Within PBEsol, tetragonal Cu2FeNi9 (P4/mmm) is found to have a net magnetic moment of 7.28 μB per formula unit.
Within HSE06+D3, monoclinic Al2Cu2S3Se (C2) is found to have a total magnetic moment of 0.00 μB per formula unit.
Within r²SCAN+U+rVV10, triclinic molybdenum(V) chloride (P-1) (remark: the magnetic order is undecided) is found to have a net moment of 1.00 μB/formula unit.
Within optB88-vdW, orthorhombic Mn2PtRuSb2 (Pmn2_1) (remark: another spin order may be lower) is found to have a total spin moment of 6.48 μB/formula unit.
Within r²SCAN, orthorhombic Ag3Ge (Pmmn) is found to have a total magnetic moment per formula unit of 0.00 μB.
triclinic Ag15BCd8Ge8Se32 (P1) was studied in HSEsol, where its magnetic moment equals 0.00 μB/formula unit.
orthorhombic caesium ferrate (Pnma) was studied in r²SCAN+U (remark: the magnetic order is undecided), where its magnetic moment equals 0.00 μB per formula unit.
Pb4OF6 (P-43m) was studied in r²SCAN, where its magnetic moment per formula unit equals 0.00 μB.
Within r²SCAN, monoclinic Ni2PSi (P2_1/m) is found to have a net moment of 0.00 μB/formula unit.
Within r²SCAN, trigonal AsS2Ti (P-3m1) is found to have a total magnetic moment per formula unit of 0.00 μB.
Within r²SCAN+rVV10, tetragonal Br4CuY (I4_1/a) is found to have a magnetic moment of 0.00 μB per formula unit.
Within r²SCAN+rVV10, orthorhombic AgTe2Y (Pnma) is found to have a net moment of 0.00 μB/formula unit.
Within r²SCAN+U, AgCd2PuO6 (R3) is found to have a net magnetic moment of 0.00 μB per formula unit.
trigonal CaHfO (P-3m1) was studied in r²SCAN, where its magnetic moment per formula unit equals 0.00 μB.
Lu2Mn2O7 (Fd-3m) was studied in r²SCAN, where its total magnetic moment per formula unit equals 6.00 μB.
orthorhombic AlAs2K3LiMgSb (Ibam) was studied in r²SCAN+rVV10, where its total magnetic moment equals 0.00 μB/formula unit.
Within r²SCAN+rVV10, tetragonal Ba4KOSb3 (I4/mcm) is found to have a net moment of 0.00 μB/formula unit.
Within r²SCAN, monoclinic I4Ru2Se2Sn (C2/m) is found to have a net moment per formula unit of 0.00 μB.
tetragonal CaGaN (P4/nmm) was studied in r²SCAN, where its total spin moment per formula unit equals 0.00 μB.
Within PBEsol, MgTi3N4 (Pm-3m) is found to have a total moment μ_tot of 0.00 μB per formula unit.
tetragonal As3MnNi4Y2 (P-4m2) was studied in r²SCAN (remark: another spin order may be lower), where its total magnetic moment equals 4.10 μB per formula unit.
Within r²SCAN, rhombohedral Al3Hf2Li (R-3m) (remark: the magnetic order is undecided) is found to have a net magnetic moment of 0.00 μB/formula unit.
Within PBE, tetragonal Co2Fe2Lu (I4/mmm) is found to have a total magnetic moment per formula unit of 7.17 μB.
RbSnP (P63mc) was studied in r²SCAN+rVV10, where its magnetic moment equals 0.00 μB per formula unit.